LDA predicts that cubic HfPtSi (space group F-43m, cubic) has a computed bandgap energy of 1.4 eV.